NaPS3 [Cc] / r2SCAN meta-GGA / cell volume V 487.4 Å³ / number of atoms in the cell 20
GeSi2O6 [C2] / DFT (PBEsol) / cell volume V (18 atoms) 235.2 Å³
tetragonal La2FeAl8 [P4/mmm] / MACE-MPA-0 (machine-learned potential) / cell volume V (Z = 1) 217.2 Å³
Sr2AlGeBi [P21/m] / DFT (PBEsol) / cell volume V 311.1 Å³ / number of formula units Z 2
rhombohedral La3MgS4 [R-3m] / r2SCAN meta-GGA / cell volume V (hexagonal axes, 24 atoms) 566.9 Å³
tetragonal Ba2ScAsS2O4 [I4/mmm] / r2SCAN meta-GGA / cell volume V 331.1 Å³ / number of atoms in the cell 20
monoclinic Zr4Ti2O3 [C2/m] / DFT (PBEsol) / cell volume V 261.4 Å³ / number of formula units Z 2
orthorhombic SrCuScSeS2 [Cmcm] / r2SCAN meta-GGA / cell volume V (24 atoms) 511.2 Å³
monoclinic Cu7Zn [P2/m] / GFN1-xTB (tight binding) / cell volume V (8 atoms) 117.2 Å³
Mg2SiO4 [Pbam] / DFT (PBEsol) / cell volume V 123.7 Å³ / number of atoms in the cell 14
hexagonal Na8CrO6 [P6_3cm] / PBE+U / cell volume V (30 atoms) 447.6 Å³
HfZrSiGe [P21/m] / PET-OMat-S (machine-learned potential) / cell volume V (8 atoms) 144.6 Å³